First-principles data

r2SCAN meta-GGA predicts that Sc4CoRh2 in R-3m has a formation energy per atom of -0.6 eV atom⁻¹. DFT-LDA predicts that Zr3Au in P4/mmm (remark: doubtful: it includes the strain energy of another functional's geometry) has a formation energy per atom of -0.3 eV atom⁻¹. r2SCAN meta-GGA predicts that Sr3ScSn6 in R-3c has a formation energy per atom of -0.6 eV atom⁻¹. PET-MAD-S 1.6 (machine-learned potential) predicts that CaYAu2Ga4 in Amm2 has a formation energy per atom of -0.7 eV atom⁻¹. GGA-PBEsol gives In2HfSiO7 in Cm a formation energy per atom of -2.4 eV atom⁻¹. r2SCAN meta-GGA predicts that SrNdIO6 in P-31c has a formation energy per atom of -2.0 eV atom⁻¹. r2SCAN+rVV10 gives Nb4Si3GeTe4 in I-42m (remark: doubtful: it includes the strain energy of another functional's geometry) a formation energy per atom of -0.5 eV atom⁻¹. GGA-PBEsol predicts that YSi2Ge2 in P-3m1 has a formation energy per atom of -0.2 eV atom⁻¹. r2SCAN+D3(BJ)-ATM predicts that Sc3AlN in Cmmm has a formation energy per atom of -1.2 eV atom⁻¹. r2SCAN meta-GGA predicts that CoTi2S4 in C2/m has a formation energy per atom of -1.3 eV atom⁻¹. r2SCAN meta-GGA predicts that BaZrAsPO8 in Cm has a formation energy per atom of -2.7 eV atom⁻¹. r2SCAN meta-GGA predicts that Ba3AuZn in P2_1/m has a formation energy per atom of -0.4 eV atom⁻¹.